Task: estimate the r2SCAN+rVV10 result for SrLa2Se4 (I-42d).
Answer: mass density 5.97 g/cm3, energy relative to competing phases -17 meV per atom and crystal binding energy relative to isolated atoms 5.41 eV atom⁻¹

Task: estimate the r²SCAN result for Li$_{3}$TaO$_{4}$ (P2/c).
Answer: mass density 5.92 g/cm3 and crystal binding energy relative to isolated atoms 5.71 eV atom⁻¹

Q: What does r²SCAN give for Ta$_{2}$Nb$_{3}$As$_{2}$P$_{3}$ (P6$_{3}$/mmc)?
A: The mass density is 8.88 g/cm3, the energy relative to competing phases is 33 meV per atom, the crystal binding energy relative to isolated atoms is 6.03 eV atom⁻¹ and the total DOS at the Fermi energy is 0.27 per eV per atom.

Q: What does r2SCAN+rVV10 give for Th$_{2}$C$_{15}$ (C2/m) (without spin polarization)?
A: The mass density is 5.74 g/cm3, the crystal binding energy relative to isolated atoms is 7.58 eV atom⁻¹ and the total DOS at the Fermi energy is 0.26 per eV per atom.

Q: What does r²SCAN give for CsBaF$_{3}$ (P6$_{3}$/mmc)?
A: The mass density is 3.89 g/cm3, the energy relative to competing phases is 180 meV per atom and the crystal binding energy relative to isolated atoms is 4.54 eV atom⁻¹.

Q: What does r2SCAN+D4 give for B$_{2}$S$_{3}$Cl$_{2}$ (P2$_{1}$)?
A: The mass density is 1.79 g/cm3 and the energy relative to competing phases is 3 meV per atom.

Q: What does r²SCAN give for Lu$_{2}$NiPb$_{2}$ (C2/m)?
A: The mass density is 11.81 g/cm3, the energy relative to competing phases is 48 meV per atom, the crystal binding energy relative to isolated atoms is 4.21 eV atom⁻¹ and the total DOS at the Fermi energy is 0.57 per eV per atom.

Q: What does LAK give for Sr3Ca3P4 (R32)?
A: The mass density is 2.62 g/cm3.

Task: estimate the r²SCAN result for Th7Ru3 (P63mc).
Answer: mass density 11.82 g/cm3, energy relative to competing phases -54 meV per atom, crystal binding energy relative to isolated atoms 6.47 eV atom⁻¹ and total DOS at the Fermi energy 0.91 per eV per atom

Task: estimate the r²SCAN result for cubic pyrochlore Ca$_{2}$Os$_{2}$O$_{7}$.
Answer: mass density 7.07 g/cm3, energy relative to competing phases -25 meV per atom and crystal binding energy relative to isolated atoms 5.67 eV atom⁻¹

Task: estimate the PBE result for Li$_{7}$AlSi$_{2}$ (R$\bar{3}$m).
Answer: mass density 1.50 g/cm3, energy relative to competing phases 8 meV per atom, crystal binding energy relative to isolated atoms 2.62 eV atom⁻¹ and total DOS at the Fermi energy 0.14 per eV per atom

Task: estimate the r²SCAN result for BaCaSn (Pnma).
Answer: mass density 4.30 g/cm3, energy relative to competing phases -58 meV per atom and crystal binding energy relative to isolated atoms 3.29 eV atom⁻¹

Task: estimate the r²SCAN result for FeMoN$_{2}$ (P6$_{3}$/mmc).
Answer: mass density 7.69 g/cm3, crystal binding energy relative to isolated atoms 5.37 eV atom⁻¹ and total DOS at the Fermi energy 0.38 per eV per atom

Q: What does PBEsol give for 2H-AgGaO$_{2}$ (P6$_{3}$/mmc)?
A: The mass density is 7.293 g/cm3, the average distance from each atom to its closest neighbor is 2.018 Å, the a is 2.988 Å, the c-axis length is 12.34 Å and the average of the 2 shortest interatomic distances from the Ag site is 2.078 Å.

Q: What does r²SCAN give for Na$_{3}$ScMoO$_{5}$ (C2/m)?
A: The mass density is 4.17 g/cm3, the energy relative to competing phases is 53 meV per atom and the crystal binding energy relative to isolated atoms is 5.11 eV atom⁻¹.

Q: What does r²SCAN give for La$_{2}$PdSi$_{3}$ (P6/mmm)?
A: The mass density is 5.88 g/cm3, the energy relative to competing phases is -82 meV per atom, the crystal binding energy relative to isolated atoms is 5.31 eV atom⁻¹ and the total DOS at the Fermi energy is 0.52 per eV per atom.

Q: What does r2SCAN+rVV10 give for Li2Ti3S6 (R-3)?
A: The mass density is 3.12 g/cm3, the crystal binding energy relative to isolated atoms is 4.95 eV atom⁻¹ and the total DOS at the Fermi energy is 0.457 per eV per atom.

Task: estimate the r2SCAN+rVV10 result for Co2CrAl (Fm-3m).
Answer: mass density 7.24 g/cm3, energy relative to competing phases 72 meV per atom, crystal binding energy relative to isolated atoms 4.56 eV atom⁻¹ and total DOS at the Fermi energy 0.54 per eV per atom

Q: What does r²SCAN give for Fe$_{7}$Co$_{4}$Si$_{5}$ (Amm2)?
A: The mass density is 7.48 g/cm3, the energy relative to competing phases is 28 meV per atom, the crystal binding energy relative to isolated atoms is 5.00 eV atom⁻¹ and the total DOS at the Fermi energy is 0.31 per eV per atom.

Task: estimate the r2SCAN+D4 result for BiCl$_{3}$ (R$\bar{3}$c).
Answer: mass density 4.51 g/cm3 and energy relative to competing phases 7 meV per atom
Measurements on BiCl3 (Pna21) find a density of 4.75 g/cm³ (given as specific gravity).

Task: estimate the r2SCAN+rVV10 result for ZrIBr (P21/m).
Answer: mass density 5.67 g/cm3 and crystal binding energy relative to isolated atoms 4.22 eV atom⁻¹

Task: estimate the r2SCAN+rVV10 result for NiGeTe (Pca21).
Answer: mass density 7.81 g/cm3, energy relative to competing phases 66 meV per atom, crystal binding energy relative to isolated atoms 3.98 eV atom⁻¹ and total DOS at the Fermi energy 0.17 per eV per atom

Q: What does r²SCAN give for PdPtAl$_{2}$ (Fm$\bar{3}$m)?
A: The mass density is 10.33 g/cm3, the energy relative to competing phases is 59 meV per atom, the crystal binding energy relative to isolated atoms is 5.22 eV atom⁻¹ and the total DOS at the Fermi energy is 0.30 per eV per atom.

Q: What does r2SCAN+rVV10 give for NaGdCl$_{4}$ (P$\bar{1}$)?
A: The mass density is 3.59 g/cm3, the energy relative to competing phases is 8 meV per atom and the crystal binding energy relative to isolated atoms is 4.28 eV atom⁻¹.